Computed values

Ra2SnO4 (I4/mmm) by HSE06 hybrid DFT -> unit cell volume (Z = 2) 242.3 Å³
CuSiO₃ (P2/m) by r2SCAN+U -> volume of the conventional unit cell 378.9 Å³, number of formula units Z 6, volume per atom 12.63 Å³
Ta₂ZrHfN₄ (Pmm2) by AM05 -> unit cell volume (8 atoms) 87.25 Å³
MgSiAs₂ (Pna2₁) by DFT (PBE) -> unit cell volume 391.2 Å³, number of atoms in the cell 16, volume per atom 24.45 Å³
CoPd (P4/mmm) by DFT (PBEsol) -> unit-cell volume (Z = 1) 25.33 Å³
Al₂PAs (P4̄m2) by PET-OMat-S (machine-learned potential) -> volume of the conventional unit cell 88.62 Å³, number of atoms in the cell 4
Sn₂Pd₂Ca (P4/nmm) by r2SCAN meta-GGA -> conventional cell volume (Z = 2) 222.9 Å³
NaNi4P2 (P42/mnm) by r2SCAN meta-GGA -> conventional cell volume (14 atoms) 171.6 Å³
Mo₂VZrSi₄ (Pmm2) by optB88-vdW -> volume of the unit cell (Z = 1) 125.5 Å³
SnBiPd₅ (R3m) by DFT (PBE) -> cell volume V (hexagonal axes, Z = 3) 390.5 Å³
YbFe2Ge2 (I4/mmm) by DFT (PBEsol) -> unit cell volume 154.3 Å³, number of formula units Z 2
ReTi₃S₈ (P6̄m2) by PBE+D3(BJ) -> cell volume V (Z = 1) 215.1 Å³